Computed values

Within r2SCAN, MgNiPdIn (F-43m) is found to have an E<sub>form</sub> of -0.42 eV/atom.